Simulation summary

| Formula | Space group | Functional | Result |
|---|---|---|---|
| Ni6PtSb | P-6m2 | DFT (r2SCAN) | unit cell volume (Z = 1) 97.68 Å³ |
| Ti2PbC | P63/mmc | DFT (r2SCAN) | unit cell volume (8 atoms) 124.6 Å³ |